* (107) Mg$_3$Ag$_2$ surface (#139): r²SCAN work function Φ 3.83 eV
* (10-10) Hf$_3$Co$_2$Zn$_3$ surface (#189): r²SCAN work function Φ 4.12 eV
* (0001) HgSnSe surface (#156), top layer half a plane of Hg, then Sn: r2SCAN+rVV10 work function Φ 3.37 eV
* (110) AgCu$_2$ surface (#139), 9.6 Å thin film: BEEF-vdW work function Φ 4.53 eV
* TiTaReOs (R-3m), (11-20) surface: r²SCAN work function Φ 4.80 eV
* FeCo$_4$, thin film exposing the (0001) face, thickness ≈ 8 Å, indexed as {111} in the underlying cubic cell, Pt substituted for the outermost Co: WC work function Φ 4.54 eV
* (170) LaPdIn$_2$ surface (#63): DFT-LDA work function Φ 3.56 eV
* (010) V$_5$Mo$_2$ surface (#12), top layer V$_5$Mo$_2$, then V$_5$Mo$_2$: r²SCAN work function Φ 4.69 eV
* Ta3Al2C (P4132), (001) surface, 3.5 Å film: DFT-LDA (remark: doubtful) work function Φ 3.88 eV
* B2 MgAg (Pm-3m), (110) surface, ending in MgAg over MgAg: r²SCAN work function Φ 4.09 eV
* (10-11) D019 Co$_3$Pt surface (#194): r²SCAN work function Φ 4.48 eV
* (011) FeNi$_2$Ge$_3$ surface (#62): r²SCAN work function Φ 4.75 eV